{"compound": "CsRbMnCl4", "space_group": "I4mm, No. 107", "system": "non-spin-polarized", "method": "PW91", "remark": "doubtful: it includes the strain energy of another functional's geometry", "energy relative to the ferromagnetic start [meV per Mn atom]": 2733}